## CePd2In in P63/mmc
GGA-PBE results
cell volume V: 171.8 Å³
number of formula units Z: 2

## Zr2Ta2SiGe in Imma
PET-OMat-S (machine-learned potential) results
cell volume V (24 atoms): 445.6 Å³

## Mg3ZnSi4O12 in C2
rigid-ion Morse (force field) results
cell volume V: 442.9 Å³
number of atoms in the cell: 40
volume per atom: 11.07 Å³

## Cu3FeS4 in P3m1
HSE results
cell volume V (Z = 1): 144.2 Å³
volume per atom: 18.03 Å³

## YCuAg in C2/m
MACE-MPA-0 (machine-learned potential) results
cell volume V (12 atoms): 242.9 Å³

## HgPb2SnS4 in P2/m
SevenNet-0 (machine-learned potential) results
cell volume V: 200.9 Å³
number of formula units Z: 1

## Sr4Ti3GeO12 in Im-3m
rev-vdW-DF2 results
cell volume V: 470.8 Å³
number of formula units Z: 2

## SrCa2Al in P4/mmm
HSE results
cell volume V: 149.5 Å³
number of atoms in the cell: 4

## CaSc2SiSe6 in P-1
r²SCAN+rVV10 results
cell volume V: 523.2 Å³
number of formula units Z: 2
volume per atom: 26.16 Å³

## Sc3Si6N11 in P4bm
PET-MAD-S 1.6 (machine-learned potential) results
cell volume V (40 atoms): 453.4 Å³

## Sr3Sn2O7 in I4/mmm
r²SCAN results
cell volume V (24 atoms): 341.3 Å³
volume per atom: 14.22 Å³

## SrSn2Se3 in Immm
GGA-PBEsol results
cell volume V: 332.5 Å³
number of formula units Z: 2

## Heusler Rh2MnSn in Fm-3m
r²SCAN results
cell volume V: 245.4 Å³
number of formula units Z: 4

## MgAs2O6 in P-31m
GGA-PBEsol results
cell volume V (Z = 1): 90.55 Å³

## CeZr2N4 in Pnma
r²SCAN results
cell volume V (28 atoms): 364.0 Å³

## ScMnGe in P-62m
GGA-PBEsol results
cell volume V: 141.8 Å³
number of atoms in the cell: 9